Calculated properties

- Zn2AlAsO6 in C2/c: r2SCAN meta-GGA Zn 3d electron count per atom (filled states) 9.9, centroid of the occupied Zn 3d PDOS (E_VBM = 0) -4.10 eV, Al 3p electron count per atom (filled states) 0.6, centroid of the occupied Al 3p PDOS (E_VBM = 0) -4.16 eV, As 4s electron count per atom (filled states) 0.7, centroid of the occupied As 4s PDOS (E_VBM = 0) -9.52 eV
- CaAg4Au4 in I4/mmm, No. 139: r2SCAN meta-GGA mean Bader atomic volume of calcium 11.8 Å^3, mean Bader atomic volume of silver 17.1 Å^3, mean Bader atomic volume of gold 21.3 Å^3